We ran HSE06 on a vacancy on the selenium sublattice in ordered ZnTe0.5Se0.5 (R3m) and found that its ε(2+/0) − Ev is 0.72 eV and its Ec − ε(2+/0) is 0.82 eV.
When Be vacancy in chalcopyrite BeSiN2 (I-42d) is calculated with r2SCAN with HSE06 band edges, the ε(-/2-) − Ev is 2.68 eV and the Ec − ε(-/2-) is 2.19 eV.
When a substitutional lanthanum impurity at the strontium site in BaSr2O3 (Immm) is calculated with HSE06, the ε(+/0) − Ev is 3.92 eV and the Ec − ε(+/0) is 0.00 eV.
When the aluminum-germanium pair (Al_Y–Ge_Y) in cubic Y2O3 is calculated with HSE06, the ε(2+/+) − Ev is 0.92 eV, the Ec − ε(2+/+) is 4.73 eV, the ε(+/-) − Ev is 3.59 eV and the Ec − ε(+/-) is 2.07 eV.
When a substitutional antimony impurity at the germanium site in ordered HgGe0.5Si0.5As2 (I-4) is calculated with HSE06, the ε(+/0) − Ev is 0.09 eV and the Ec − ε(+/0) is 0.00 eV.
We ran DD-RSH-CAM on a vacancy on the zinc sublattice in BeZnSi2P4 (I-4) and found that its ε(2+/-) − Ev is 0.48 eV, its Ec − ε(2+/-) is 1.53 eV, its ε(-/2-) − Ev is 1.03 eV and its Ec − ε(-/2-) is 0.98 eV.
When Te on Sb's site in Na2AuSb (Cmcm) is calculated with DD-RSH-CAM (remark: further charges may be stable), the ε(+/0) − Ev is 0.80 eV and the Ec − ε(+/0) is 0.00 eV.
When a molybdenum-on-tellurium antisite in 3R-MoTe2 (R3m) (Wyckoff position 3a (0, 0, 0.42)) is calculated with HSE06, the ε(2+/+) − Ev is 0.11 eV, the Ec − ε(2+/+) is 1.14 eV, the ε(+/0) − Ev is 0.29 eV, the Ec − ε(+/0) is 0.96 eV, the ε(0/-) − Ev is 0.67 eV and the Ec − ε(0/-) is 0.58 eV.
When C on N's site in Li5La5Si4N12 (P-4b2) (site 4g at 0.21 0.71 0) is calculated with r2SCAN with HSE06 band edges, the ε(0/-) − Ev is 1.53 eV and the Ec − ε(0/-) is 2.01 eV.
When the copper interstitial in PtO2 (P6_3mc) is calculated with HSE06 (remark: further charges may be stable), the ε(+/0) − Ev is 2.34 eV and the Ec − ε(+/0) is 0.71 eV.
When the aluminum self-interstitial in ordered Ga0.5Al0.5Sb (P-4m2) is calculated with r2SCAN+rVV10 with HSE06 band edges (remark: further charges may be stable), the ε(+/0) − Ev is 1.09 eV and the Ec − ε(+/0) is 0.01 eV.
We ran HSE06 on a substitutional magnesium impurity at the lanthanum site in BaLa2PdO5 (P4/mbm) (remark: further charges may be stable) and found that its ε(0/-) − Ev is 0.44 eV and its Ec − ε(0/-) is 3.83 eV.
We ran DD-RSH-CAM on a substitutional fluorine impurity at the sulfur site in BPS4 (I222) and found that its ε(+/0) − Ev is 1.53 eV, its Ec − ε(+/0) is 2.42 eV, its ε(0/-) − Ev is 2.13 eV and its Ec − ε(0/-) is 1.82 eV.
We ran HSE06 on Sr vacancy in SrGa2Ge2O8 (P21/c) (remark: further charges may be stable) and found that its ε(-/2-) − Ev is 1.58 eV and its Ec − ε(-/2-) is 3.56 eV.
When a substitutional lithium impurity at the calcium site in CaGe4O9 (C2) is calculated with r2SCAN with HSE06 band edges, the ε(0/-) − Ev is 1.60 eV and the Ec − ε(0/-) is 3.57 eV.
We ran r2SCAN with HSE06 band edges on a vacancy on the oxygen sublattice in edgarbaileyite (Hg6Si2O7) (site multiplicity 4, Wyckoff letter i, coordinates 0.19, 0, 0.88) (remark: further charges may be stable) and found that its ε(2+/0) − Ev is 0.79 eV, its Ec − ε(2+/0) is 1.57 eV, its ε(0/2-) − Ev is 2.17 eV and its Ec − ε(0/2-) is 0.19 eV.
We ran r2SCAN with HSE06 band edges on the tantalum interstitial in zinc-blende Ge0.5Si0.5 and found that its ε(2+/+) − Ev is 0.13 eV, its Ec − ε(2+/+) is 0.97 eV, its ε(+/0) − Ev is 0.58 eV, its Ec − ε(+/0) is 0.52 eV, its ε(0/-) − Ev is 0.94 eV and its Ec − ε(0/-) is 0.16 eV.